First-principles data

crystal & space group & theory & result \\
\hline
scandium arsenate & P2/c & r2SCAN & conventional cell volume 123.6 Å³; number of atoms in the cell 12; volume per atom 10.30 Å³ \\
Rb$_{2}$W$_{4}$O$_{13}$ & P2$_{1}$/c & r2SCAN & conventional cell volume (Z = 4) 1105 Å³ \\
GeSi$_{5}$ & P2/m & r2SCAN & conventional cell volume 246.1 Å³; number of formula units Z 2 \\
Rb$_{2}$Na$_{2}$Sn$_{2}$Sb$_{2}$BrCl & R3m & r2SCAN & conventional cell volume (hexagonal axes) 1010 Å³; number of formula units Z 3 \\
fluorite-type platinum dialuminide & - & LDA & conventional cell volume 202.9 Å³; number of atoms in the cell 12 \\
La3ZnN & P4/mmm & HSE06 & conventional cell volume 123.9 Å³; number of atoms in the cell 5 \\
AgSn$_{3}$ & I4/mmm & PBE & conventional cell volume 208.2 Å³; number of atoms in the cell 8 \\
Ni2Si3 & P-4c2 & r2SCAN & conventional cell volume (Z = 4) 251.0 Å³ \\
RbTlIn$_{2}$Cl$_{4}$ & P2/m & HSE06 & conventional cell volume 278.3 Å³; number of atoms in the cell 8 \\
niobium dioxide & Pa$\bar{3}$ & OFR2 & conventional cell volume 127.8 Å³; number of atoms in the cell 12 \\
Mg$_{2}$Pb$_{3}$Se$_{3}$TeS & Imm2 & r2SCAN & conventional cell volume 536.4 Å³; number of formula units Z 2 \\
Na2SO4·H2O & P1 & PBEsol & conventional cell volume 267.4 Å³; number of formula units Z 2; volume per atom 13.37 Å³ \\